First-principles data

r2SCAN+rVV10 gives RbAuCl3 (#12) (NSP calculation) a ΔH_f of -1.26 eV/atom. r2SCAN+rVV10 gives Y2O2Te (I4/mmm) a ΔH_f of -3.30 eV/atom. r2SCAN gives LiCd (#221) a ΔH_f of -0.24 eV/atom. r2SCAN+rVV10 predicts that K2Zr(BO3)2 (#166) has a ΔH_f of -2.89 eV/atom. r2SCAN predicts that Hf3Zr4Co2B10 (#65) (NSP calculation) has a ΔH_f of -0.86 eV/atom. PBE gives Ni3Sn2Sb2 (#12) (remark: doubtful: it includes the strain energy of another functional's geometry) a ΔH_f of -0.16 eV/atom. Measurements on MoO3(H2O)1 (hexagonal) find a formation enthalpy of -1072 kJ/mol (298 K). r2SCAN+D4 gives MoO3·H2O (#8) a ΔH_f of -1.63 eV/atom. revTPSS gives Ga2NP (P3m1) (remark: doubtful: it includes the strain energy of another functional's geometry) a ΔH_f of -0.17 eV/atom. HSE06 gives Li2Mg(CO3)2 (#148) a ΔH_f of -2.02 eV/atom. MACE-MPA-0 (machine-learned potential) gives HfSiC2 (#160) a ΔH_f of 0.08 eV/atom. r2SCAN predicts that Ru7GaSi5P (#19) has a ΔH_f of -0.60 eV/atom. r2SCAN+rVV10 predicts that K2P3 (Fmmm) has a ΔH_f of -0.56 eV/atom. r2SCAN predicts that M'-TbTaO4 has a ΔH_f of -3.58 eV/atom. PBE predicts that SrAu (#63) (NSP calculation) has a ΔH_f of -0.78 eV/atom. r2SCAN+rVV10 predicts that NaCaBiSe3 (Cc) has a ΔH_f of -1.33 eV/atom. r2SCAN predicts that LiLuOF2 (P4/nmm) has a ΔH_f of -3.70 eV/atom.